Calculated properties

Calculations on KNaWBr6 in P-31c with r2SCAN+U+rVV10 yield an electric field gradient (EFG) V_zz at potassium nuclei of -0.24 ×10²¹ V/m², an asymmetry parameter of the electric field gradient at K of 0.00, a modulus of the potassium nuclear quadrupole coupling e²Qq/h of 0.355 MHz, a maximum potassium nuclear quadrupole resonance (NQR) frequency of 0.178 MHz, an electric field gradient (EFG) V_zz at sodium nuclei of 0.25 ×10²¹ V/m² and an asymmetry parameter of the electric field gradient at Na of 0.00.

With r2SCAN+rVV10, we obtain for Cs2TaSI5 in I4mm an electric field gradient (EFG) V_zz at cesium nuclei of -2.87 ×10²¹ V/m², an asymmetry parameter of the electric field gradient at Cs of 0.49, a modulus of the cesium nuclear quadrupole coupling e²Qq/h of 0.238 MHz, a maximum cesium nuclear quadrupole resonance (NQR) frequency of 0.050 MHz, an electric field gradient (EFG) V_zz at tantalum nuclei of -27.4 ×10²¹ V/m² and an asymmetry parameter of the electric field gradient at Ta of 0.00.

With r²SCAN, we obtain for AgAl4Y2Zn3 in P-4m2 an electric field gradient (EFG) V_zz at yttrium nuclei of 3.80 ×10²¹ V/m², an asymmetry parameter of the electric field gradient at Y of 0.16, an electric field gradient (EFG) V_zz at silver nuclei of -4.23 ×10²¹ V/m² and an asymmetry parameter of the electric field gradient at Ag of 0.00.

Calculations on BaPdPtIn5 in Imm2 with r²SCAN yield an electric field gradient (EFG) V_zz at barium nuclei of 9.41 ×10²¹ V/m², an asymmetry parameter of the electric field gradient at Ba of 0.22, a modulus of the barium nuclear quadrupole coupling e²Qq/h of 53.7 MHz, a maximum barium nuclear quadrupole resonance (NQR) frequency of 27.1 MHz, an electric field gradient (EFG) V_zz at palladium nuclei of 1.07 ×10²¹ V/m² and an asymmetry parameter of the electric field gradient at Pd of 0.39.

Calculations on BiPd8Sn2 in C2/m with r²SCAN yield an electric field gradient (EFG) V_zz at tin nuclei of 10.0 ×10²¹ V/m², an asymmetry parameter of the electric field gradient at Sn of 0.74, an electric field gradient (EFG) V_zz at bismuth nuclei of -25.9 ×10²¹ V/m², an asymmetry parameter of the electric field gradient at Bi of 0.44, a modulus of the bismuth nuclear quadrupole coupling e²Qq/h of 264 MHz and a maximum bismuth nuclear quadrupole resonance (NQR) frequency of 43.3 MHz.

With r²SCAN, we obtain for Al2NbV2 in C2/m an electric field gradient (EFG) V_zz at niobium nuclei of 9.37 ×10²¹ V/m², an asymmetry parameter of the electric field gradient at Nb of 0.08, a modulus of the niobium nuclear quadrupole coupling e²Qq/h of 72.5 MHz, a maximum niobium nuclear quadrupole resonance (NQR) frequency of 12.1 MHz, an electric field gradient (EFG) V_zz at vanadium nuclei of 1.00 ×10²¹ V/m² and an asymmetry parameter of the electric field gradient at V of 0.54.

Calculations on Bi2CsKO4 in C2 with r²SCAN yield an electric field gradient (EFG) V_zz at cesium nuclei of 10.3 ×10²¹ V/m², an asymmetry parameter of the electric field gradient at Cs of 0.83, a modulus of the cesium nuclear quadrupole coupling e²Qq/h of 0.850 MHz, a maximum cesium nuclear quadrupole resonance (NQR) frequency of 0.169 MHz, an electric field gradient (EFG) V_zz at potassium nuclei of -2.71 ×10²¹ V/m² and an asymmetry parameter of the electric field gradient at K of 0.11.

Calculations on Au2RuZr in P4/mmm with r²SCAN yield an electric field gradient (EFG) V_zz at zirconium nuclei of 1.59 ×10²¹ V/m², an asymmetry parameter of the electric field gradient at Zr of 0.00, a modulus of the zirconium nuclear quadrupole coupling e²Qq/h of 6.75 MHz, a maximum zirconium nuclear quadrupole resonance (NQR) frequency of 2.02 MHz, an electric field gradient (EFG) V_zz at ruthenium nuclei of -7.15 ×10²¹ V/m² and an asymmetry parameter of the electric field gradient at Ru of 0.00.

Calculations on hafnium silicon selenide in P4/nmm with r²SCAN yield an electric field gradient (EFG) V_zz at hafnium nuclei of 9.53 ×10²¹ V/m², an asymmetry parameter of the electric field gradient at Hf of 0.00, a modulus of the hafnium nuclear quadrupole coupling e²Qq/h of 777 MHz, a maximum hafnium nuclear quadrupole resonance (NQR) frequency of 166 MHz, an electric field gradient (EFG) V_zz at silicon nuclei of -5.18 ×10²¹ V/m² and an asymmetry parameter of the electric field gradient at Si of 0.00.

Calculations on HfSc6Zr2 in C2/m with r²SCAN yield an electric field gradient (EFG) V_zz at hafnium nuclei of 12.9 ×10²¹ V/m², an asymmetry parameter of the electric field gradient at Hf of 0.22, a modulus of the hafnium nuclear quadrupole coupling e²Qq/h of 1055 MHz, a maximum hafnium nuclear quadrupole resonance (NQR) frequency of 225 MHz, an electric field gradient (EFG) V_zz at zirconium nuclei of 5.36 ×10²¹ V/m² and an asymmetry parameter of the electric field gradient at Zr of 0.14.

Calculations on Au6Cu6Y in Immm with r²SCAN yield an electric field gradient (EFG) V_zz at yttrium nuclei of 1.68 ×10²¹ V/m² and an asymmetry parameter of the electric field gradient at Y of 0.05.

With r2SCAN+rVV10, we obtain for Cl6HfKNa in P-31c an electric field gradient (EFG) V_zz at potassium nuclei of -0.02 ×10²¹ V/m², an asymmetry parameter of the electric field gradient at K of 0.00, a modulus of the potassium nuclear quadrupole coupling e²Qq/h of 0.029 MHz, a maximum potassium nuclear quadrupole resonance (NQR) frequency of 0.015 MHz, an electric field gradient (EFG) V_zz at sodium nuclei of 0.22 ×10²¹ V/m² and an asymmetry parameter of the electric field gradient at Na of 0.00.